r2SCAN+U predicts that quadruple perovskite HoCu3Fe4O12 has a bulk modulus of 212 GPa.

r2SCAN meta-GGA predicts that the a-Si0.8Nb0.2O1.8N0.2/GaN interface (remark: a learned potential made the glass) has an insulator density of 2.667 g/cm³ and an insulator's optical permittivity of 2.670.

PET-OMat-S (machine-learned potential) gives MgGaSbS (R3m, No. 160) (remark: without LO-TO splitting) a highest zone-center phonon frequency of 282 cm-1.

HSE06 hybrid DFT gives NbW (Fd-3m) a lowest optical phonon at the zone centre (negative if imaginary) of 175.0 cm⁻¹.